Ag1 Ge1 Hg1 Na1 S1 Se3 (P1) (-1% biaxial strain in the (010) plane) was studied in DFT (LDA), where its theoretical band gap equals 0.18 eV.

Within DD-r2SCANH with spin-orbit coupling, Se4 Sn1 Te8 Zn11 (P1) is found to have a theoretical band gap of 1.66 eV.

Rb2CuTaTe4 (Fddd) was studied in hybrid DFT (HSE06), where its theoretical band gap equals 1.54 eV.

Ba2 In1 S5 Y1 (Cmc2₁) was studied in hybrid DFT (HSE06), where its theoretical band gap equals 2.71 eV.

Within hybrid DFT (HSE06), Ir4 Sc1 Sr1 (F4̄3m) (on the lattice of SrYIr4) is found to have a theoretical band gap of 0.00 eV.

As1 Ho1 O4 (I4₁/amd) was studied in hybrid DFT (HSE06) (remark: 4f levels left out), where its theoretical band gap equals 6.07 eV.

N2 O1 Zr2 (I4/mmm) (+3% biaxial strain in the (100) plane) was studied in evGW0@r2SCAN, where its theoretical band gap equals 3.13 eV.

Ca2 Ir1 O6 Ru1 (C2/m) was studied in hybrid DFT (HSE06), where its theoretical band gap equals 1.44 eV.

In the lab, ZnS (phase not stated) shows a band gap of 3.7 eV (bulk). Within hybrid DFT (HSE06), 15R-ZnS (R3m) is found to have a theoretical band gap of 3.48 eV.

Within GW (G0W0 from r2SCAN), stannite Ag₂ZnSnS₄ (+1% biaxial strain in the (001) plane) is found to have a theoretical band gap of 1.31 eV.

Within hybrid DFT (HSE06), F6 Ir1 Tl2 (P3̄m1) is found to have a theoretical band gap of 1.96 eV.

C4 Ca1 S4 (I4₁/amd) was studied in RS-DDH, where its theoretical band gap equals 2.83 eV.

As1 N1 Ti2(112̄0) (R3m) (9.4 Å film) was studied in DFT (r2SCAN), where its theoretical band gap equals 0.00 eV.

Co2CuSnGe (Pmma) was studied in DFT (r2SCAN), where its theoretical band gap equals 0.00 eV.

Within hybrid DFT (HSE06), As2 Cu1 Gd2 O2 Zn1 (P4̄m2) is found to have a theoretical band gap of 0.00 eV.

Ge1 Ir1 Mg1 Rh1 (F4̄3m) was studied in hybrid DFT (HSE06), where its theoretical band gap equals 0.00 eV.

Ho₃Ga₅O₁₂ garnet was studied in hybrid DFT (HSE06) (remark: 4f levels left out), where its theoretical band gap equals 5.31 eV.

Within hybrid DFT (HSE06), Au2 Mg1 S4 Sn1 (P4̄2m) is found to have a theoretical band gap of 0.67 eV.

Ag2 Cd1 O4 Si1 (I4̄) was studied in hybrid DFT (HSE06), where its theoretical band gap equals 1.24 eV.

Ba2Zr7O16 (R-3) was studied in DFT (r2SCAN), where its theoretical band gap equals 4.35 eV.

Os2 Si1 Zr1 (Fm3̄m) was studied in DD-RSH-CAM with spin-orbit coupling, where its theoretical band gap equals 0.64 eV.

Within HSE06+D3, Ag1 Cd2 In1 Se4 (I4̄2m) is found to have a theoretical band gap of 1.25 eV.

Within HISS, thiourea (CH₄N₂S) phase VI (Pnma) is found to have a theoretical band gap of 5.00 eV.

In3GaTeS3 (Pm) was studied in DSH, where its theoretical band gap equals 1.95 eV.